Computed values

formula  theory  remark  result
PdBi  r2SCAN  -  relative volume change upon formation from the pure elements -12.57 %; ΔfH -58.98 kJ/mol; ΔE vs. competing phases -14.74 kJ/mol
Pd5Pb3  r2SCAN  -  relative volume change upon formation from the pure elements -9.77 %; ΔfH -232.64 kJ/mol; ΔE vs. competing phases -4.56 kJ/mol; modulus of elasticity 82.400 GPa; B 111.5 GPa; shear modulus G 29.9 GPa
Au8Al3  r2SCAN  -  relative volume change upon formation from the pure elements -1.98 %; ΔfH -288 kJ/mol; ΔE vs. competing phases -2.1 kJ/mol; modulus of elasticity 98.1 GPa; B 143 GPa; shear modulus G 35 GPa
Au3Zn with Ni substituted for 10 of the 24 Au atoms and In for 3 of the 8 Zn atoms  r2SCAN  -  relative volume change upon formation from the pure elements -4.66 %; ΔfH -0.1004 eV/atom; ΔE vs. competing phases 0.0388 eV/atom
Cu2Al3 with Fe substituted for 4 of the 8 Cu atoms and Pb for 1 of the 12 Al atoms  r2SCAN  it fails the test of stability  relative volume change upon formation from the pure elements -0.567 %; ΔfH -0.132 eV/atom; ΔE vs. competing phases 0.062 eV/atom
pure Pd5Al3  r2SCAN  -  relative volume change upon formation from the pure elements -6.60 %; ΔfH -664.8 kJ/mol; ΔE vs. competing phases 0.232 kJ/mol; modulus of elasticity 148 GPa; B 174 GPa; shear modulus G 55 GPa
Zn-substituted Cu6Sn5 (5 of 10 Sn sites)  r2SCAN  it fails the test of stability  relative volume change upon formation from the pure elements 0.663 %; ΔfH 0.000667 eV/atom; ΔE vs. competing phases 0.074 eV/atom
Cu3Sb  r2SCAN  -  relative volume change upon formation from the pure elements -11.3 %; ΔfH 38.76 kJ/mol; ΔE vs. competing phases 38.8 kJ/mol; modulus of elasticity 71.9 GPa; B 98 GPa; shear modulus G 26 GPa
In-substituted PtAl (1 of 12 Al sites)  r2SCAN  -  relative volume change upon formation from the pure elements -7.58 %; ΔfH -1.05 eV/atom; ΔE vs. competing phases 0.022 eV/atom
Ni5Ga3 with Cu substituted for 5 of the 15 Ni atoms and Zn for 4 of the 9 Ga atoms  r2SCAN  -  relative volume change upon formation from the pure elements -11.5 %; ΔfH -0.252 eV/atom; ΔE vs. competing phases 0.0103 eV/atom
Al-substituted Cu5Zn8 (3 of 16 Zn sites)  r2SCAN  -  relative volume change upon formation from the pure elements -3.73 %; ΔfH -0.126 eV/atom; ΔE vs. competing phases 0.016 eV/atom
Au5Sn with Fe on 3 of 20 Au sites and Zn on 2 of 4 Sn sites  r2SCAN  -  relative volume change upon formation from the pure elements -1.09 %; ΔfH -0.00289 eV/atom; ΔE vs. competing phases 0.080 eV/atom
Ni-substituted Au3In (5 of 18 Au sites)  r2SCAN  -  relative volume change upon formation from the pure elements -7.87 %; ΔfH -0.0931 eV/atom; ΔE vs. competing phases 0.0471 eV/atom
Cu2Sb  r2SCAN  -  relative volume change upon formation from the pure elements -11.1 %; ΔfH 8.58 kJ/mol; ΔE vs. competing phases 8.7 kJ/mol
Sb-substituted Ni13In9 (2 of 9 In sites)  r2SCAN  -  relative volume change upon formation from the pure elements -16.99 %; ΔfH -0.1544 eV/atom; ΔE vs. competing phases 0.0335 eV/atom
Zn-substituted AuSn (2 of 10 Sn sites)  r2SCAN  -  relative volume change upon formation from the pure elements 3.07 %; ΔfH -0.1805 eV/atom; ΔE vs. competing phases 0.0178 eV/atom